crystal & symmetry & method & result \\
\hline
CaAlPO & P63mc & r²SCAN & unit cell volume (Z = 2) 140.3 Å³ \\
AgAu$_{2}$InSb$_{2}$ & P-4m2, #115 & r²SCAN & unit cell volume 143.0 Å³; number of formula units Z 1 \\